DFT results

Formula; Symmetry; Theory; Permittivity at 633 nm (ε1); Permittivity at 633 nm (ε2)
La3HfBi5; P63/mcm; r²SCAN+rVV10; 8.9; 21
ordered Mg2.5Zn0.5PdIn; P4/mbm; r2SCAN; -24; 15
ScPt9Al2; P4/mmm; r2SCAN; 17; 30
SrAg2GaAl; P4/nmm; r2SCAN; -15; 11
Sr2Pt3AuSi4; P-4m2; r2SCAN; -8.8; 12
Mg2Ag7Sn2Sb; Cmmm; r2SCAN; -10; 18
Sr2AgAu3Al4; P-4m2; r2SCAN; -10; 15
HfZr3O; Pm-3m; r2SCAN; 3.1; 31
RhGeO4; Cmmm; r2SCAN; 5.9; 2.5
Ti6InSb2; P-62m; r2SCAN; -0.40; 15
filled beta-Mn-type Mo3Rh2N; -; r2SCAN; -4.9; 48
CaNi4P2; P42/mnm; r2SCAN; -4.2; 14